Simulation summary

B7 Cl1 Cu3 O13 (F-43c) was studied in r2SCAN meta-GGA, where its spacing between the uppermost valence band and the next one of like spin equals 0.00 eV.